First-principles data

With r2SCAN, we obtain for Ga₅NiY₃ [No. 189] a real dielectric function ε1(633 nm) of 2.3 and an Im(ε) at 633 nm of 27.
With r2SCAN, we obtain for AuCaSb [No. 186] a real dielectric function ε1(633 nm) of 30 and an Im(ε) at 633 nm of 26.
With r2SCAN, we obtain for GaZnBa [No. 12] a real dielectric function ε1(633 nm) of 3.1 and an Im(ε) at 633 nm of 14.
With r2SCAN, we obtain for SrAg5Al2 [Immm] a real dielectric function ε1(633 nm) of -18 and an Im(ε) at 633 nm of 9.2.